Simulation summary

Q: What does GFN1-xTB (tight binding) give for trigonal Ti5ZrC6 (P-3m1)?
A: The cell volume (Z = 1) is 120.7 Å³.

Q: What does DFT-r2SCAN give for orthorhombic OsB2?
A: The cell volume (Z = 2) is 54.90 Å³ and the volume per atom is 9.150 Å³.

Q: What does r2SCAN+rVV10 give for 211 MAX phase AlV2C?
A: The cell volume is 94.13 Å³ and the number of atoms in the cell is 8.

Q: What does DFT-PBE give for trigonal Sb2AlAs3 (P3m1)?
A: The cell volume (6 atoms) is 194.7 Å³.

Q: What does DFT-r2SCAN give for tetragonal CdPd2Mn (I4/mmm)?
A: The cell volume is 127.1 Å³, the number of formula units Z is 2 and the volume per atom is 15.89 Å³.

Task: estimate the r2SCAN+rVV10 result for SnNbF6 (C2/m).
Answer: cell volume 433.9 Å³ and number of atoms in the cell 32

Q: What does PET-OMAD-S (machine-learned potential) give for monoclinic ordered Cd0.5Hg0.5S0.5Te0.5 (Cm)?
A: The cell volume is 470.3 Å³, the number of atoms in the cell is 16 and the volume per atom is 29.40 Å³.

Q: What does DFT-r2SCAN give for monoclinic ordered Mg0.5Zn0.5S (Cm)?
A: The cell volume (16 atoms) is 337.9 Å³.

Q: What does r2SCAN+rVV10 give for Fe2CoPd3 (P2/m)?
A: The cell volume is 80.49 Å³ and the number of atoms in the cell is 6.

Q: What does WC give for Zn6TiO8 (Fm-3m)?
A: The cell volume is 619.7 Å³, the number of atoms in the cell is 60 and the volume per atom is 10.33 Å³.

Task: estimate the DFT-PBEsol result for tetragonal Bi2Zn4IBr (I-4).
Answer: cell volume 486.5 Å³, number of formula units Z 2 and volume per atom 30.41 Å³

Task: estimate the DFT-PBEsol result for MoH (P63/mmc).
Answer: cell volume (Z = 2) 34.32 Å³

Task: estimate the DFT-r2SCAN result for rhombohedral Al7Ni4Se2 (R-3m).
Answer: cell volume (hexagonal axes) 1277 Å³ and number of atoms in the cell 78

Task: estimate the PET-OMAD-S (machine-learned potential) result for tetragonal In3AuTi4 (P4/mmm).
Answer: cell volume 143.2 Å³, number of atoms in the cell 8 and volume per atom 17.89 Å³

Task: estimate the DFT-r2SCAN result for rhombohedral LaOF (R-3m).
Answer: cell volume (hexagonal axes, 18 atoms) 286.6 Å³

Task: estimate the MACE-MPA-0 (machine-learned potential) result for InCu3O2 (Pmma).
Answer: cell volume 186.0 Å³ and number of formula units Z 2

Q: What does SevenNet-0 (machine-learned potential) give for zinc blende Si0.5Ge0.5?
A: The cell volume is 175.3 Å³, the number of atoms in the cell is 8 and the volume per atom is 21.91 Å³.

Task: estimate the r2SCAN+rVV10 result for tetragonal PtTl2BrCl5 (I4mm).
Answer: cell volume 468.2 Å³ and number of formula units Z 2

Task: estimate the DFT-r2SCAN result for rhombohedral BAsO3 (R3).
Answer: cell volume (hexagonal axes) 1439 Å³ and number of atoms in the cell 45

Q: What does MACE-MPA-0+D3(BJ) (machine-learned potential) give for rhombohedral AlH3 (R-3c)?
A: The cell volume (hexagonal axes) is 204.3 Å³, the number of formula units Z is 6 and the volume per atom is 8.514 Å³.

Task: estimate the rVV10 result for 3R-MoS2 (R3m).
Answer: cell volume (hexagonal axes, Z = 3) 165.9 Å³

Task: estimate the DFT-r2SCAN result for tetragonal Ru4WSc2Lu (I4/mmm).
Answer: cell volume (Z = 2) 258.9 Å³

Task: estimate the r2SCAN+rVV10 result for rhombohedral Sr4Te3 (R-3m).
Answer: cell volume (hexagonal axes, Z = 3) 855.6 Å³

Q: What does DFT-r2SCAN give for BaCuAg (Amm2)?
A: The cell volume (Z = 2) is 163.8 Å³ and the volume per atom is 27.29 Å³.

Task: estimate the PET-OMAD-S (machine-learned potential) result for tetragonal AlInMgTe4 (I-4).
Answer: cell volume 457.7 Å³ and number of atoms in the cell 14

Q: What does DFT-HSE06 give for Hg34Cd2O35(O3) (C2)?
A: The cell volume is 2664 Å³, the number of formula units Z is 2 and the volume per atom is 18.00 Å³.

Task: estimate the DFT-r2SCAN result for orthorhombic Rh3Ni3Sc2B4 (Cmmm).
Answer: cell volume 276.9 Å³ and number of formula units Z 2

Q: What does r2SCAN+rVV10 give for triclinic V2TaHg2S6 (P-1)?
A: The cell volume is 250.5 Å³ and the number of formula units Z is 1.

Task: estimate the PBE+U result for Bi3MnO6 (P31c).
Answer: cell volume (Z = 2) 315.4 Å³

Q: What does r2SCAN+rVV10 give for half-Heusler SnRhTa?
A: The cell volume is 231.1 Å³ and the number of formula units Z is 4.

Q: What does DFT-r2SCAN give for orthorhombic MoVN2 (Pmm2)?
A: The cell volume (4 atoms) is 37.36 Å³.

Q: What does DFT-r2SCAN give for monoclinic Be3MgGe4S8Cl8 (Cc)?
A: The cell volume (96 atoms) is 2389 Å³.